First-principles data

Q: What does the study of a defect in DD-RSH-CAM (with r²SCAN+rVV10's lattice and size correction) give for a Se vacancy (VSe) in orthorhombic Er1 Rb1 Se3 Zn1 (space group Cmcm) (remark: 4f levels left out)?
A: The distance of the deepest charge transition level from the closer band edge, calculated with DD-RSH-CAM is 1.75 eV and the anion-vacancy donor transition level below EC calculated with DD-RSH-CAM is 1.92 eV.